Q: What does DFT (PBEsol) give for InGaAlAs3 (Cm)?
A: The unit cell volume (Z = 2) is 294.5 Å³.

Q: What does DFT (PBEsol) give for orthorhombic LaNi2PC (Cmcm, #63)?
A: The volume of the unit cell is 274.0 Å³ and the number of formula units Z is 4.

Task: estimate the OFR2 result for TiPdGe (P-6m2).
Answer: volume of the unit cell 45.40 Å³, number of atoms in the cell 3 and volume per atom 15.13 Å³

Task: estimate the DFT (PBEsol) result for tetragonal PtAg2In (I-4m2, #119) (remark: doubtful: it relaxed to a cell whose proportions differ from the given one's by over 8%).
Answer: unit cell volume (8 atoms) 135.6 Å³

Task: estimate the HSE06 hybrid DFT result for rhombohedral Mg3Al2Se6 (R3, #146).
Answer: volume of the conventional unit cell (hexagonal axes) 878.1 Å³ and number of formula units Z 3

Q: What does r2SCAN+rVV10 give for monoclinic Rb2Re3Se6 (C2/c, #15)?
A: The unit-cell volume is 2211 Å³ and the number of formula units Z is 8.

Q: What does r2SCAN meta-GGA give for monoclinic Nb5N4 (Pm, #6)?
A: The unit cell volume (72 atoms) is 874.1 Å³.

Task: estimate the HSE06 hybrid DFT result for orthorhombic K2NaInSb2 (Cmce, #64).
Answer: unit-cell volume (Z = 8) 1641 Å³

Task: estimate the HSE06 hybrid DFT result for orthorhombic Ba (Cmcm, #63).
Answer: conventional cell volume (4 atoms) 270.8 Å³

Task: estimate the PBEsol+D3(BJ) result for cubic Sr2ZnSeO6 (Fm-3m, #225).
Answer: volume of the unit cell (Z = 4) 450.1 Å³ and volume per atom 11.25 Å³

Q: What does r2SCAN meta-GGA give for TiCu4 (I4/m)?
A: The conventional cell volume is 123.1 Å³ and the number of atoms in the cell is 10.

Task: estimate the r2SCAN+rVV10 result for rhombohedral MgGa2As2Te2S2 (R-3m, #166).
Answer: unit cell volume (hexagonal axes) 678.2 Å³ and number of formula units Z 3

Q: What does DFT-LDA give for NaCl-type SrS?
A: The unit cell volume (8 atoms) is 207.8 Å³ and the volume per atom is 25.98 Å³.

Task: estimate the DFT (PBEsol) result for Fe2B (I4/mcm).
Answer: cell volume 103.5 Å³, number of atoms in the cell 12 and volume per atom 8.621 Å³

Task: estimate the r2SCAN meta-GGA result for cubic Ac3La (Pm-3m, #221).
Answer: unit cell volume (4 atoms) 174.8 Å³

Q: What does DFT (PBEsol) give for AgAl6 (R-3)?
A: The unit cell volume (hexagonal axes, Z = 3) is 342.9 Å³.